Calculated properties

According to r2SCAN, AgZn4Ga (C2/c, monoclinic) has a permittivity at 633 nm (ε1) of -32 and a permittivity at 633 nm (ε2) of 34.
At the r2SCAN level, LaSc2Ag (P4mm) shows a permittivity at 633 nm (ε1) of -6.2 and a permittivity at 633 nm (ε2) of 17.
According to r2SCAN, Sr2YPt4In3 (P-4m2, tetragonal) has a permittivity at 633 nm (ε1) of -7.6 and a permittivity at 633 nm (ε2) of 11.
According to r2SCAN, MgZr2Nb (P4/mmm, tetragonal) has a permittivity at 633 nm (ε1) of 4.0 and a permittivity at 633 nm (ε2) of 17.